r2SCAN with HSE06 band edges run on CoAgO2 (P63/mmc, no. 194), Co interstitial, in the growth that favours it most finished: defect formation energy E^f for a mid-gap Fermi level = 4.21 eV
r2SCAN with HSE06 band edges run on PdBaTeO6 (P312, no. 149), antisite Te on the Pd sublattice, in equilibrium with the phases into which the crystal would decompose (remark: further charges may be stable) finished: defect formation energy E^f for a mid-gap Fermi level = -0.14 eV
r2SCAN+rVV10 with HSE06 band edges run on Sn2InBi3Se8 (C2/m, no. 12), Bi vacancy, site 2a at 0 0 0, in the growth that favours it most (remark: further charges may be stable) finished: defect formation energy E^f for a mid-gap Fermi level = 1.07 eV
r2SCAN with HSE06 band edges run on MgSr2BaSi2O8 (P-3m1, no. 164), substitutional N impurity at the O site, site 6i at 0.18 0.82 0.68, in the growth that favours it most finished: defect formation energy E^f for a mid-gap Fermi level = 1.34 eV
r2SCAN with HSE06 band edges run on SrCu2GeS4 (P3221), Cr on Cu's site, in the growth that favours it most finished: defect formation energy E^f for a mid-gap Fermi level = 1.61 eV
r2SCAN with HSE06 band edges run on MgSeO4 (Pnma, no. 62), substitutional Cl impurity at the O site, site 4c at 0.12 0.25 0.79, in equilibrium with the phases into which the crystal would decompose (remark: further charges may be stable) finished: defect formation energy E^f for a mid-gap Fermi level = 2.89 eV
r2SCAN+rVV10 with HSE06 band edges run on HfAgKTe2Se (P21/m, no. 11), substitutional Ni impurity at the Hf site, in the growth that favours it most (remark: further charges may be stable) finished: defect formation energy E^f for a mid-gap Fermi level = 1.17 eV
r2SCAN+rVV10 with HSE06 band edges run on CuAu-I ordered In0.5Ga0.5As, interstitial H atom, in the growth that favours it most (remark: further charges may be stable) finished: defect formation energy E^f for a mid-gap Fermi level = 1.74 eV
r2SCAN with HSE06 band edges run on ZrAuIn (F-43m), Ge on In's site, in the growth that favours it most finished: defect formation energy E^f for a mid-gap Fermi level = 0.38 eV
r2SCAN with HSE06 band edges run on Y2Mo3O12 (P-421m), interstitial H, in the growth that favours it most (remark: further charges may be stable) finished: defect formation energy E^f for a mid-gap Fermi level = 0.13 eV
r2SCAN with HSE06 band edges run on delafossite AlAgO2 (R-3m, no. 166), substitutional Cl impurity at the O site, in equilibrium with the phases into which the crystal would decompose (remark: further charges may be stable) finished: defect formation energy E^f for a mid-gap Fermi level = 3.72 eV
r2SCAN with HSE06 band edges run on tetragonal SiS2, substitutional O impurity at the S site, in the growth that favours it most finished: defect formation energy E^f for a mid-gap Fermi level = 0.51 eV
r2SCAN with HSE06 band edges run on CuLaSe2 (P21/c, no. 14), Se interstitial, in the growth that favours it most (remark: further charges may be stable) finished: defect formation energy E^f for a mid-gap Fermi level = 1.53 eV
r2SCAN with HSE06 band edges run on CaB4O7 (Pmn21), B vacancy, site 4b at 0.25 0.82 0.02, in the growth that favours it most (remark: further charges may be stable) finished: defect formation energy E^f for a mid-gap Fermi level = -0.17 eV
r2SCAN with HSE06 band edges run on Be2CdSe3 (Fdd2, no. 43), Be interstitial, in the growth that favours it most finished: defect formation energy E^f for a mid-gap Fermi level = 2.74 eV
r2SCAN+rVV10 with HSE06 band edges run on Cd2GeSiAs4 (I-4, no. 82), Cd vacancy, site 2c at 0 0.5 0.25, in the growth that favours it most finished: defect formation energy E^f for a mid-gap Fermi level = 1.28 eV
r2SCAN with HSE06 band edges run on KH4F5 (I41/a), interstitial K, in the growth that favours it most (remark: further charges may be stable) finished: defect formation energy E^f for a mid-gap Fermi level = 1.07 eV
r2SCAN+rVV10 with HSE06 band edges run on InSiSe3 (P-31m, no. 162), interstitial H atom, in the growth that favours it most finished: defect formation energy E^f for a mid-gap Fermi level = 1.13 eV
r2SCAN with HSE06 band edges run on Al4Ba3O9 (P-1, no. 2), Al interstitial, in the growth that favours it most (remark: further charges may be stable) finished: defect formation energy E^f for a mid-gap Fermi level = 0.70 eV
r2SCAN with HSE06 band edges run on delta-BiB3O6, Bi vacancy, in the growth that favours it most (remark: further charges may be stable) finished: defect formation energy E^f for a mid-gap Fermi level = 1.51 eV
r2SCAN with HSE06 band edges run on Cd2GeP4 (Pnma, no. 62), interstitial H atom, in the growth that favours it most finished: defect formation energy E^f for a mid-gap Fermi level = 1.33 eV
r2SCAN+rVV10 with HSE06 band edges run on ErPrH2Cl4 (P-6m2, no. 187), antisite Pr on the Er sublattice, in equilibrium with the phases into which the crystal would decompose (remark: Its formation energy is below zero at every Fermi level, so either the crystal takes up this defect in bulk, or a competing phase that would limit it isn't listed) finished: defect formation energy E^f for a mid-gap Fermi level = -0.19 eV
r2SCAN with HSE06 band edges run on Au2BaP4 (Fddd, no. 70), substitutional Se impurity at the P site, in the growth that favours it most (remark: further charges may be stable) finished: defect formation energy E^f for a mid-gap Fermi level = 2.05 eV
r2SCAN with HSE06 band edges run on clinosafflorite (CoAs2), interstitial H atom, in the growth that favours it most finished: defect formation energy E^f for a mid-gap Fermi level = 1.37 eV